LiInGa (space group Pmma) was studied in GGA-PBEsol, where its magnetic moment per formula unit equals 0.00 μB.

Within r²SCAN+rVV10, CsAg2AuS2 (space group C2/m) is found to have a magnetic moment per formula unit of 0.00 μB.

K2AsSe3 (space group C2/m) was studied in r²SCAN+rVV10, where its magnetic moment per formula unit equals 0.00 μB.

YPd2Au4 (space group I4/mmm) was studied in r²SCAN, where its magnetic moment per formula unit equals 0.00 μB.

Within r²SCAN, CaLa3Mg5 (space group P63/mmc) (remark: the magnetic order is undecided) is found to have a magnetic moment per formula unit of 1.37 μB.

Mn2TaSi (space group Fm-3m) was studied in GGA-PBE, where its magnetic moment per formula unit equals 0.97 μB.

Ba2CuZr3F20 (space group P1) was studied in r²SCAN (remark: the magnetic order is undecided), where its magnetic moment per formula unit equals 3.00 μB.

MnAu2 (space group I4/mmm) was studied in LDA, where its magnetic moment per formula unit equals 3.94 μB.

Within r²SCAN, LaPd3O4 (space group Pm-3n) is found to have a magnetic moment per formula unit of 0.00 μB.

Within GGA-PBEsol, InTa3Se6 (space group P-62m) is found to have a magnetic moment per formula unit of 0.00 μB.

Within r²SCAN+U, YAm3Ti4O12 (space group P1) is found to have a magnetic moment per formula unit of 6.0 μB.

CaTl2Sn (space group P4/mmm) was studied in r²SCAN, where its magnetic moment per formula unit equals 0.00 μB.